DFT results

| formula | space group | method | modulus of rigidity [GPa] | Young's modulus [GPa] | Poisson's ratio ν | density ρ [g cm⁻³] | bulk modulus [GPa] | universal anisotropy index A^U |
|---|---|---|---|---|---|---|---|---|
| Sc2ZnGeO6 | R3 | r2SCAN meta-GGA | 70.8 | 184 | 0.30 | 4.99 | 147 | 0.56 |